Calculated properties

DFT-r2SCAN predicts that rhombohedral NiO [R-3m, No. 166] has a conventional cell volume (hexagonal axes, 6 atoms) of 54.10 Å³ and a volume per atom of 9.017 Å³.
DFT-r2SCAN gives Ca2Rh3 [Immm] a conventional cell volume of 203.4 Å³ and a number of formula units Z of 2.
HSEsol+SOC gives IrSi [P4/nmm] a conventional cell volume of 53.75 Å³ and a number of atoms in the cell of 4.
r²SCAN+rVV10 predicts that tetragonal AgAuF4 [I4/mcm, No. 140] has a conventional cell volume of 343.7 Å³, a number of formula units Z of 4 and a volume per atom of 14.32 Å³.